| formula | symmetry | case | theory | remark | result |
|---|---|---|---|---|---|
| SrCaRhGa | #160 | - | SevenNet-l3i5 (machine-learned potential) | - | lowest Γ-point phonon frequency excluding acoustic modes (imaginary reported as negative) 73.15 cm-1 |
| Ga2O3 | - | Ni migration by the interstitial mechanism, β-phase, charge +2, unpaired electrons: 2 | RPA+ on HSE06's orbitals | this method missed its lab check | [0 1 0] migration barrier 0.55 eV |
| Zn2TaN3 | Cmc21 | Ti on Ta's site, in equilibrium with the phases into which the crystal would decompose | r²SCAN with HSE06 band edges | - | ΔHf (EF = E_VBM + Eg/2) 0.98 eV |
| TlTaBr6 | C2/c | - | r²SCAN+rVV10 | - | energy above the hull (EAH) 0.0 meV per atom; E_coh 3.50 eV per atom; density 5.57 g/cm^3; E_form (SOC) -1.025 eV per atom |
| MnSb2S4 | #12 | - | r²SCAN+rVV10 and HSE06 | - | optical dielectric constant 7.41; ionic dielectric constant ε_ion 15.4; refractive index 2.72; linear birefringence 0.594; optical reflectivity at photon energies below Eg 0.214; electronic polarizability αe 28.8 Å³ per formula unit |
| Co2Al3 | #139 | - | r2SCAN | - | max. atomic-sphere spin moment ms 0.85 μB |
| hexagonal CdSe (11-20) with a cubic CoGa (110) overlayer | - | - | r²SCAN+rVV10 with HSE06 band edges | this method failed a lab check: a barrier's change between two metals on one substrate | n-SBH -0.14 eV; p-SBH 1.60 eV |
| BiVO3 | #14 | - | derived from displacements and Berry phases for the dielectric response (r²SCAN+U) | - | average frequency of the IR-active modes 33 cm-1 |